First-principles data

r2SCAN+rVV10 with HSE06 band edges predicts that WS2 on PdS2 (remark: this method failed a lab check: barrier for holes) has a hole barrier from the lower sheet into the upper of -0.372 eV.
r2SCAN+rVV10 with HSE06 band edges predicts that the 2D heterostructure MoSSe/antimonene (remark: this method failed a lab check: barrier for holes) has a hole barrier from the lower sheet into the upper of 0.697 eV.
r2SCAN+rVV10 with HSE06 band edges predicts that the 2D heterostructure Bi2Se3/GeSe (remark: unreliable, as it has next to no gap; this method failed a lab check: barrier for holes) has a hole barrier from the lower sheet into the upper of 1.217 eV.
r2SCAN+rVV10 with HSE06 band edges gives the 2D heterostructure PbI2/GeBi2Te4 (remark: this method failed a lab check: barrier for holes) a hole barrier from the lower sheet into the upper of 1.453 eV.
r2SCAN+rVV10 with HSE06 band edges gives the 2D heterostructure SnS2/Bi2Te3 (remark: this method failed a lab check: barrier for holes) a hole barrier from the lower sheet into the upper of 1.62 eV.
r2SCAN+rVV10 with HSE06 band edges predicts that the 2D heterostructure WSi2N4/HfNI (remark: this method failed a lab check: barrier for holes) has a hole barrier from the lower sheet into the upper of 0.497 eV.
r2SCAN+rVV10 with HSE06 band edges predicts that the 2D heterostructure ZrSe3/WSi2N4 (remark: this method failed a lab check: barrier for holes) has a hole barrier from the lower sheet into the upper of 0.093 eV.
r2SCAN+rVV10 with HSE06 band edges predicts that the 2D heterostructure ZrS2/PtSeTe (remark: unreliable, as it has next to no gap; this method failed a lab check: barrier for holes) has a hole barrier from the lower sheet into the upper of 1.87 eV.
r2SCAN+rVV10 with HSE06 band edges gives the 2D heterostructure BN/HgI2 (remark: this method failed a lab check: barrier for holes) a hole barrier from the lower sheet into the upper of 0.217 eV.
r2SCAN+rVV10 with HSE06 band edges predicts that the 2D heterostructure PtSe2/WTe2 (remark: this method failed a lab check: barrier for holes) has a hole barrier from the lower sheet into the upper of 0.990 eV.
r2SCAN+rVV10 with HSE06 band edges gives GaSe on Sb2Te3 (remark: this method failed a lab check: barrier for holes) a hole barrier from the lower sheet into the upper of 1.183 eV.
r2SCAN+rVV10 with HSE06 band edges predicts that the 2D heterostructure SnS2/GaS (remark: this method failed a lab check: barrier for holes) has a hole barrier from the lower sheet into the upper of 0.569 eV.
r2SCAN+rVV10 with HSE06 band edges gives WSeTe on MoSe2 (remark: this method failed a lab check: barrier for holes) a hole barrier from the lower sheet into the upper of -0.872 eV.
r2SCAN+rVV10 with HSE06 band edges gives the 2D heterostructure MoSTe/BiOI (remark: unreliable, as it has next to no gap; this method failed a lab check: barrier for holes) a hole barrier from the lower sheet into the upper of -1.82 eV.
r2SCAN+rVV10 with HSE06 band edges predicts that the 2D heterostructure GeI2/MoSi2N4 (remark: this method failed a lab check: barrier for holes) has a hole barrier from the lower sheet into the upper of 0.259 eV.
r2SCAN+rVV10 with HSE06 band edges predicts that MoS2 on PdSe2 (remark: this method failed a lab check: barrier for holes) has a hole barrier from the lower sheet into the upper of 0.230 eV.
r2SCAN+rVV10 with HSE06 band edges predicts that the 2D heterostructure HgI2/SnS (remark: this method failed a lab check: barrier for holes) has a hole barrier from the lower sheet into the upper of 1.304 eV.
r2SCAN+rVV10 with HSE06 band edges gives GaS on Mo0.75W0.25S2 (remark: this method failed a lab check: barrier for holes) a hole barrier from the lower sheet into the upper of 0.668 eV.
r2SCAN+rVV10 with HSE06 band edges predicts that the 2D heterostructure GeI2/CdI2 (remark: this method failed a lab check: barrier for holes) has a hole barrier from the lower sheet into the upper of -0.411 eV.